Q: What does PBEsol give for SiSe2 in P6322, No. 182?
A: The volume of the conventional unit cell (Z = 4) is 400.7 Å³ and the volume per atom is 33.39 Å³.

Q: What does PBE give for tolovkite (IrSbS) in P213, No. 198?
A: The volume of the conventional unit cell (12 atoms) is 227.2 Å³ and the volume per atom is 18.93 Å³.

Q: What does LDA give for Ca2Ni in I4/mcm, No. 140?
A: The volume of the conventional unit cell (Z = 4) is 282.3 Å³.

Task: estimate the r²SCAN result for La3Mg2Zn9 in Immm, No. 71.
Answer: volume of the conventional unit cell (28 atoms) 568.4 Å³

Task: estimate the r²SCAN result for InC3O6H3 in R3m, No. 160.
Answer: volume of the conventional unit cell (hexagonal axes) 347.2 Å³ and number of atoms in the cell 39

Q: What does PBEsol give for AgScS2 in R-3m, No. 166?
A: The volume of the conventional unit cell (hexagonal axes) is 222.4 Å³, the number of atoms in the cell is 12 and the volume per atom is 18.53 Å³.

Q: What does HSE06 give for GaAl2In2BAs6 in Cm, No. 8?
A: The volume of the conventional unit cell (Z = 2) is 547.9 Å³.

Q: What does PET-OMat-S (machine-learned potential) give for ZrMnP in Pnma, No. 62?
A: The volume of the conventional unit cell (12 atoms) is 175.9 Å³.

Task: estimate the SevenNet-0 (machine-learned potential) result for Bi2O2IBr in Pmn21, No. 31.
Answer: volume of the conventional unit cell 310.4 Å³ and number of formula units Z 2

Q: What does r²SCAN+SOC give for LaAgSi in I41md, No. 109?
A: The volume of the conventional unit cell (12 atoms) is 285.9 Å³.

Task: estimate the r²SCAN+D3(BJ) result for MoReS4 in Pmmn.
Answer: volume of the conventional unit cell (Z = 2) 212.5 Å³ and volume per atom 17.71 Å³

Task: estimate the PET-OMat-S (machine-learned potential) result for MnPdPt2Ni4 in Pmm2, No. 25.
Answer: volume of the conventional unit cell 103.7 Å³, number of formula units Z 1 and volume per atom 12.97 Å³

Task: estimate the PBE result for V2NiB in I-4.
Answer: volume of the conventional unit cell 342.1 Å³ and number of atoms in the cell 32

Q: What does r²SCAN give for forsterite (Mg2SiO4) in Pnma?
A: The volume of the conventional unit cell (Z = 4) is 287.6 Å³.

Q: What does r²SCAN+SOC give for Mg2HfZr3In6 in I4mm, No. 107?
A: The volume of the conventional unit cell is 527.1 Å³ and the number of atoms in the cell is 24.

Q: What does r²SCAN give for Zr4NiPtGe2Si2 in Cm, No. 8?
A: The volume of the conventional unit cell (20 atoms) is 339.1 Å³ and the volume per atom is 16.96 Å³.